Computed values

Crystal & Space group & Functional & Result \\
\hline
La3AgAu2 & P4/mmm & r²SCAN & La–Au nearest-neighbor distance 3.23 Å; La–Ag nearest-neighbor distance 3.32 Å \\
Ba$_2$SeICl & P3m1, no. 156 & r²SCAN+rVV10 & Ba–Se nearest-neighbor distance 3.07 Å; Ba–Cl nearest-neighbor distance 3.10 Å; Ba–I nearest-neighbor distance 3.65 Å \\